Simulation summary

At the r²SCAN level, CaGeO3 perovskite (space group Pnma) (+1% uniaxial strain along [001], other dimensions held) shows a lowest ω_opt(Γ) (< 0 if imaginary) of 146.8 cm-1, an average high-frequency dielectric constant of 4.110 and a long-wavelength refractive index n_∞ averaged over polarisation directions of 2.027.